Simulation summary

With r2SCAN, we obtain for Cu7P in Fm-3m a number of 3d electrons per copper atom in filled states of 9.8, a centroid of the occupied Cu 3d PDOS (E_F = 0) of -3.35 eV, a number of 3p electrons per phosphorus atom in filled states of 4.0 and a centroid of the occupied P 3p PDOS (E_F = 0) of -5.19 eV.

Calculations on the point defect V_O in glassy ZrAlO (atomic ratio Zr:Al:O = 18.2:18.2:63.6) with HSE06 (remark: this method missed its lab check; a learned potential made the glass) yield a site-to-site standard deviation of the vertical transition level (+1 → +2) relative to the valence band maximum of 0.45 eV, a site-to-site standard deviation of the vertical transition level (+1 → 0) relative to the valence band maximum of 0.10 eV, a site-to-site standard deviation of the vertical transition level (0 → +1) relative to the valence band maximum of 0.66 eV, a site-to-site standard deviation of the vertical transition level (-1 → 0) relative to the valence band maximum of 0.26 eV and a site-to-site standard deviation of the vertical transition level (-2 → -1) relative to the valence band maximum of 0.18 eV.

With r2SCAN, we obtain for WNi2Rh intermetallic in Pnma, No. 62 a color coordinate L* of 83, a redness (a*) of 0.00, a CIELAB yellow-blue coordinate b* of -2 and a C*_ab of 2.

With r²SCAN with HSE06 band edges, we obtain for Er on Sr's site in SrMgZnF6 in P-31c a PL FWHM (300 K, hole capture, initial charge 0) of 0.95 eV.

With r2SCAN, we obtain for Na3POS3 in Cmc21, No. 36 a r.m.s. amplitude of vibration of sodium parallel to the a axis at 298 K of 0.173 angstrom, an RMS atomic displacement (Na, b axis, 298 K) of 0.161 angstrom, a u_rms of Na along c at 298 K of 0.159 angstrom, a r.m.s. amplitude of vibration of phosphorus parallel to the a axis at 298 K of 0.111 angstrom, an RMS atomic displacement (P, b axis, 298 K) of 0.109 angstrom and a u_rms of P along c at 298 K of 0.103 angstrom.

With r2SCAN, we obtain for K5TcO4F2 in Amm2, No. 38 an electron effective mass along b of 1.0 m_0, an electron m* (∥ a) of 1.1 m_0 and an electron effective mass m_e* along the c direction of 1.6 m_0.

With HSE06, we obtain for the (01-1) surface plane of SrBi2B4O10 in P-1, No. 2 (top layer O, then O and Bi, from the bulk band edges) a conduction band minimum below the vacuum level of 2.18 eV.

With r²SCAN+rVV10, we obtain for CuAu(101) on top of CaZrO3(001) a separation between the metal and substrate slabs of 1.98 angstrom.

Calculations on C8H12I2N4Se2 in P-1 with r²SCAN+rVV10 yield a mean atomic volume of 13.2 Å³/atom.

Calculations on Zr6FePd2 intermetallic in P-62m, No. 189 with r2SCAN yield a mean atomic volume of 19.6 Å³/atom.

Calculations on BaAg2SiTe2Se2 in C2, No. 5 with r²SCAN+rVV10 shifted to the HSE06 gap yield a long-wavelength refractive index of 2.73, a high-frequency dielectric constant of 7.47, an index of refraction n for 589 nm light of 3.06, a double refraction at long wavelengths of 0.207, a birefringence at 589 nm of 0.289 and a threshold energy for direct absorption of 1 per micrometer of 2.10 eV.

Calculations on strontium zirconium telluride (SrZr4Te8) in C2/m, No. 12 with r²SCAN+rVV10 yield a magnetic moment per atom of 0.00 μB per atom.

Calculations on Na3CrSiO4(CO3) in P21/m, No. 11 with r²SCAN+U yield a VB1–VB2 splitting in the spin channel of the VBM of 0.05 eV.

With HSE06, we obtain for B3AlN2As2 in Pm, No. 6 a theoretical E_gap of 0.65 eV.

Calculations on the BaHI(001)/MgO(100) heterojunction with r²SCAN+rVV10 with HSE06 band edges yield a valence band step from MgO to BaHI of 0.24 eV and a conduction band step from MgO to BaHI of -2.96 eV.

With r²SCAN + spin-orbit coupling, we obtain for Ag3VO4 in Pmn21 a valence-band spin splitting of 13 meV, a conduction band spin-splitting energy of 0.00 meV and a conduction-band spin-splitting coefficient α of 0.05 eV Å.

With HSE06, we obtain for zinc tungsten oxide (ZnWO4) in P2/c, No. 13 a theoretical E_gap of 4.40 eV.

Calculations on holes in platinum nickel germanide (Pt2NiGe) in Fmmm, No. 69 with r²SCAN + spin-orbit coupling (remark: The undoped crystal's own electrons and holes change the coefficient by 10 μV/K or more up to 10²¹ per cm³ at 300 K, up to 10²¹ at 600 K and up to 10²¹ at 900 K, and the second set's often at heavier doping and lower temperature too. Those values, of which some even have their sign reversed, hang on the overlap, and on giving electrons and holes the same relaxation time. HSE06 gives these bands no gap) yield a thermopower at 600 K for a doping level of 1e+18 cm⁻³ of 19 uV/K, a thermopower at 600 K for a doping level of 1e+19 cm⁻³ of 20 uV/K, a thermopower at 600 K for a doping level of 1e+20 cm⁻³ of 24 uV/K and a thermopower at 600 K for a doping level of 1e+21 cm⁻³ of 50 uV/K.

Calculations on ordered Cd0.5Zn0.5O in Pmn21, No. 31 with r2SCAN yield a directionally averaged high-frequency permittivity of 6.35.

With r2SCAN, we obtain for glassy AlHfSiOx (Al:Hf:Si = 69:25:6) (remark: a learned potential made the glass) a low-frequency dielectric constant of 10.747.

With HSE06 + spin-orbit coupling, we obtain for the interface of In0.25Ga0.75As with Al0.75Ga0.25As0.75Sb0.25 on a (001) GaAs substrate a conduction band step from In0.25Ga0.75As to Al0.75Ga0.25As0.75Sb0.25 of 0.418 eV, a valence band step from Al0.75Ga0.25As0.75Sb0.25 to In0.25Ga0.75As of 0.0679 eV, a theoretical band gap of In0.25Ga0.75As of 0.950 eV and a theoretical band gap of Al0.75Ga0.25As0.75Sb0.25 of 1.44 eV.

With r²SCAN + spin-orbit coupling, we obtain for magnesium chromium oxide (MgCr2O6) in Amm2, No. 38 a spin magnetization of 0.18 T.

Calculations on Sr6Bi2ON in Fm-3m, No. 225 with r²SCAN+rVV10 yield an E_form of -1.43 eV per atom.

Calculations on monolayer PbI2 on Ti(11-20) with r²SCAN+rVV10 with HSE06 band edges (remark: the sheet didn't stay whole; this method failed a lab check: a barrier's change between two contacts, against spectra) yield a p-type SBH of 1.235 eV.